Simulation summary

V3WMo [C2/m] by DFT (r2SCAN) -> tungsten electric field gradient (V_zz) -1.43 ×10²¹ V/m², tungsten electric field gradient (EFG) asymmetry parameter 0.80, molybdenum electric field gradient (V_zz) -0.66 ×10²¹ V/m², molybdenum electric field gradient (EFG) asymmetry parameter 0.95, Mo quadrupolar coupling magnitude 0.351 MHz, highest NQR transition frequency for Mo 0.094 MHz
YPt2Ge2 [I4/mmm, #139] by DFT-PBEsol -> mean atomic volume 18.1 Å^3/atom
NbCoRhGa [F-43m, #216] by DFT (r2SCAN) -> 400–700 nm absorption cross section per volume of a sphere in water in the small-particle limit 6.6 μm²/μm³, 700–1350 nm absorption cross section per volume of a sphere in water in the small-particle limit 2.1 μm²/μm³
MgAuAl4 [C2/m, #12] by hybrid DFT (HSE06) -> calculated VBM–CBM gap 0.00 eV
Ca2AgGa3 [Cm, #8] by DFT (r2SCAN) -> silver electric field gradient (V_zz) 7.05 ×10²¹ V/m², silver electric field gradient (EFG) asymmetry parameter 0.39
Fe3CoMn2 [P4/mmm, #123], at 10 gigapascals by DFT (r2SCAN) (remark: doubtful) -> wavenumber of the lowest-lying optical phonon at the Brillouin zone centre (negative if imaginary) 104.6 cm^-1
NbCr2 on 4H-SiC(000-1) by r2SCAN with HSE06 band edges (remark: this method failed its lab check) -> n-type barrier height 1.34 eV, p-type barrier height 1.80 eV
SrSiO3 [Pm-3m, #221], temperature: 300 by hybrid DFT (HSE06) -> lattice thermal conductivity (LTC) along the highest-LTC direction, HSE06-BTE, 300 K 17.32 W/mK, orientation-averaged phonon thermal conductivity at room temperature excluding phonon-isotope scattering (BTE with the HSE06 hybrid functional) 17.44 W/mK, four-phonon scattering rate normalized to the total rate for heat-carrying phonons at room temperature (BTE at the HSE06 level) 5.0 %, phonon mean free path at 50% cumulative lattice thermal conductivity at room temperature (BTE, HSE06) 31.5 nm, lattice thermal conductivity along the a axis at room temperature from the Boltzmann transport equation with HSE06 17.32 W/mK, BTE-calculated LTC along the b axis at room temperature using HSE06 17.32 W/mK
Ba6RhF [C2/m] by r2SCAN+rVV10 -> J_s 0.028 T, spin polarization P at the Fermi energy -1 %
Ba2Sr2PdAu2 [C2/m, #12] by DFT (r2SCAN) -> width of the hyperbolic frequency range 0.00 eV, mean imaginary dielectric constant ε₂ due to interband transitions at wavelengths of 800 to 2500 nm 24
cubic LaSb (100) deposited on tetragonal AlInP2 (001) [zincblende (100)] by r2SCAN+rVV10 with HSE06 band edges (remark: this method failed a lab check: a barrier's change between two metals on one substrate) -> n-type barrier height 1.38 eV, p-type barrier height 0.81 eV
defect chalcopyrite CdAl2Se4 [I-4] by phonons at Γ and the response to a field (r2SCAN+rVV10) -> static dielectric constant ε_s (AMSET input) 8.4, effective POP energy 29 meV
β-Al1.25In0.5Ga0.25O3/β-Ga2O3 heterojunction on a (001) β-Al1.25In0.5Ga0.25O3 substrate by a dielectric-dependent hybrid + spin-orbit coupling (remark: this method failed a lab check: barrier for holes) -> ΔE_v (β-Al1.25In0.5Ga0.25O3 relative to β-Ga2O3) -0.176 eV
RbKFeCl4 [P21, #4] by hybrid DFT (HSE06) -> calculated VBM–CBM gap 3.69 eV
ZnTe, electrons as charge carriers by r2SCAN + spin-orbit coupling -> Seebeck coefficient α for a doping density of 1e+18/cm³ at room temperature -220 uV/K, Seebeck coefficient α for a doping density of 1e+19/cm³ at room temperature -75 uV/K, Seebeck coefficient α for a doping density of 1e+20/cm³ at room temperature -78 uV/K
Hf3S4Te2 [P3m1] by r2SCAN+D3(BJ) -> wavenumber of the lowest-lying optical phonon at the Brillouin zone centre (negative if imaginary) 17.11 cm^-1
Ti5Mn4In [P4/mmm, #123] by DFT (r2SCAN) -> J_s 0.17 T, spin polarization P at the Fermi energy -52 %
rhombohedral ZrCl2 (0001)/cubic BaS (100) heterostructure by r2SCAN+rVV10 with HSE06 band edges -> ΔE_v (ZrCl2 relative to BaS) 0.505 eV, ΔE_c (ZrCl2 relative to BaS) -1.19 eV
eta-Nb3Cr3C, j: 0.35, double counting: fixed, bands: pbesol, kelvin: 600 by PBEsol+DMFT at 600 K with J = 0.35 eV and a fixed double counting, paramagnetic -> DMFT spectral gap in the paramagnetic state 0.0 eV, m*/m_band (DMFT) 1.14, electronic specific heat coefficient γ per formula unit from dynamical mean-field theory 4.0 mJ/(mol K²), largest dynamically screened local magnetic moment along a single axis in the paramagnetic phase (DMFT) 0.08 Bohr magnetons, largest DMFT instantaneous on-site magnetic moment (z component) 1.79 Bohr magnetons
Mg2Pd9Zn [P4/mmm, #123] by DFT (r2SCAN) -> CIE 1976 lightness 81, CIELAB a* 1, b* (CIELAB color) -2, C* value in CIELAB color space 3
Sc2CI2 [R-3m, #166], initial space group C2/m by RPA@r2SCAN -> ΔH_f -1.20 eV per atom
Mg2V4B9 [R-3m, #166] by a learned potential, on slabs that it relaxed and DFT didn't -> area-weighted surface energy of the Wulff shape (MLIP-relaxed slabs, no DFT relaxation) 1.37 J m⁻², relative area of the predominant {hkl} family on the equilibrium crystal shape (ECS), from MLIP-optimized slabs without DFT reoptimization 55 %, flatness of the equilibrium crystal shape from slabs relaxed with a machine-learning potential rather than DFT 3.59, elongation of the Wulff construction from slabs optimized with a machine learning interatomic potential but not with DFT 1, Wulff particle sphericity Ψ (surface slabs relaxed by a machine-learning force field, not DFT) 0.72
SrCa2O3 [P-3m1, #164] by DFT (r2SCAN) -> E_above_hull 25 meV per atom, cohesion energy 5.53 eV per atom, D_calc 4.02 g/cm³
Ta2Ti3Mn [R-3m, #166] by r2SCAN+rVV10 -> mean atomic volume 15.8 Å^3/atom